According to r2SCAN, SrPtO3 [Imma] (-1% biaxial strain in the (100) plane) has a minimum optical phonon frequency ω<sub>min</sub> at the Γ point (imaginary modes negative) of 64.77 1/cm.